Calculated properties

PET-OMat-S+D3(BJ) (machine-learned potential) predicts that Cu4ClI3 in Cm has a volume of the unit cell of 391.9 Å³, a number of formula units Z of 2 and a volume per atom of 24.49 Å³.
DFT-PBEsol predicts that Ta6CrGa in Pm-3 has a unit cell volume (8 atoms) of 132.7 Å³.
PET-OMat-S (machine-learned potential) gives Ca2WMoO8 in I-4 a cell volume (24 atoms) of 324.3 Å³ and a volume per atom of 13.51 Å³.
PET-MAD-S 1.6 (machine-learned potential) predicts that Ga6PAs2Sb3 in P1 has a unit cell volume of 303.8 Å³ and a number of atoms in the cell of 12.
PET-OMAD-S (machine-learned potential) gives WAu5 in Cmmm a unit-cell volume of 199.8 Å³, a number of atoms in the cell of 12 and a volume per atom of 16.65 Å³.
r2SCAN+rVV10 gives ZnInGaTe4 in I-4 a unit cell volume of 443.8 Å³ and a number of atoms in the cell of 14.
DFT-PBE gives LaPtGe in I4_1md a unit cell volume (12 atoms) of 279.9 Å³.
PET-OMat-S (machine-learned potential) gives GeSc2SeTe3 in Imm2 a unit cell volume (Z = 2) of 398.6 Å³.
DFT-r2SCAN predicts that KVBr3 in P6_3/mmc has a unit cell volume (10 atoms) of 295.6 Å³.
DFT (LDA) gives SnO2 (tin dioxide) in P6_222 a unit cell volume of 192.4 Å³ and a number of formula units Z of 3.
PET-MAD-S 1.6 (machine-learned potential) gives ZnAl in Pm-3m a conventional cell volume (2 atoms) of 30.98 Å³ and a volume per atom of 15.49 Å³.
DFT-r2SCAN gives 15R-zinc sulfide in R3m a cell volume V (hexagonal axes) of 587.4 Å³, a number of formula units Z of 15 and a volume per atom of 19.58 Å³.
DFT-r2SCAN gives BaCaTi2O6 in Cm a volume of the conventional unit cell of 245.0 Å³ and a number of formula units Z of 2.
DFT-r2SCAN gives Na2Be2AsP in P4mm a unit cell volume (6 atoms) of 98.64 Å³ and a volume per atom of 16.44 Å³.
MACE-MPA-0 (machine-learned potential) predicts that Hf2Zr4C3N3 in Cm has a conventional cell volume of 297.2 Å³ and a number of formula units Z of 2.
MEAM (force field) predicts that Co2Fe in I4/mcm has a unit cell volume (12 atoms) of 147.2 Å³.
r2SCAN+rVV10 predicts that C7H13Br3OTe in P-1 has a cell volume V of 608.5 Å³ and a number of formula units Z of 2.
r2SCAN+rVV10 predicts that MnPtSb6 in C2/m has a cell volume of 833.9 Å³ and a number of formula units Z of 4.
PET-MAD-S 1.6 (machine-learned potential) predicts that KZn2Ga in F-43m has a cell volume (16 atoms) of 344.6 Å³.
DFT-HSE06 predicts that LiCa5Ag5Sn in Imm2 has a volume of the unit cell of 600.4 Å³ and a number of formula units Z of 2.
DFT-PBEsol predicts that Co2NiGe6 in P-3m1 has a unit-cell volume (Z = 1) of 132.7 Å³ and a volume per atom of 14.75 Å³.
DFT-PBEsol predicts that V2O5 in Fdd2 has a cell volume of 1174 Å³ and a number of formula units Z of 8.
SevenNet-0 (machine-learned potential) predicts that MgSnO3 (magnesium metastannate) in Cmcm has a volume of the conventional unit cell of 225.2 Å³, a number of formula units Z of 4 and a volume per atom of 11.26 Å³.
r2SCAN+rVV10 gives BiHgSbS4 in Cm a conventional cell volume of 361.2 Å³ and a number of formula units Z of 2.
DFT (LDA) predicts that SnMo3SeTe7 in P3m1 has a unit cell volume (Z = 1) of 294.0 Å³.
GFN1-xTB (tight binding) predicts that In2Al2SbAs3 in R3m has a cell volume (hexagonal axes) of 603.7 Å³ and a number of atoms in the cell of 24.
DFT-r2SCAN gives La2NTe in P4/nmm a conventional cell volume (Z = 2) of 214.0 Å³ and a volume per atom of 26.75 Å³.
DFT-r2SCAN gives Sc3Ge2 in P4/mbm a cell volume V (10 atoms) of 200.1 Å³ and a volume per atom of 20.01 Å³.
DFT-r2SCAN predicts that La4CuZnRh2O12 in P-1 has a unit cell volume of 247.0 Å³ and a number of formula units Z of 1.
PBEsol+D3(BJ) gives CsCl3 in R-3m a cell volume (hexagonal axes, 12 atoms) of 543.8 Å³.
DFT-r2SCAN predicts that InScPt2Ga2 in P-3m1 has a conventional cell volume (Z = 1) of 104.3 Å³.
DFT-PBE gives Co3NiSi8 in Pm-3m a volume of the conventional unit cell of 154.8 Å³ and a number of atoms in the cell of 12.